orthorhombic HgH2F4 (Fddd) by r²SCAN → energy above the convex hull 0.0 meV per atom, cohesive energy of the solid 2.87 eV/atom, theoretical density 6.05 g cm⁻³, DFT+SOC formation energy -1.624 eV/atom